Computed values

| Compound | Symmetry | Theory | Degree of spin polarization of the current [%] |
|---|---|---|---|
| tetragonal Ba2FeO4 | I4/mmm, no. 139 | r²SCAN+U | 100 |